Crystal & Space group & Theory & Spin polarization P of the electric current (P < 0 for minority spin) [%] & Lowest plasma frequency ω$_{p}$ along any direction [eV] & Largest principal plasma frequency [eV] & Resistivity–MFP product [10⁻¹⁶ Ω m²] & Best-axis ρλ product [10⁻¹⁶ Ω m²] & ρλ along the worst axis [10⁻¹⁶ Ω m²] \\
\hline
Cs$_{2}$In$_{7}$Sb & P$\bar{4}$m2, No. 115 & r2SCAN & 0.00 & 1.47 & 4.21 & 27.3 & 19.5 & 129.6 \\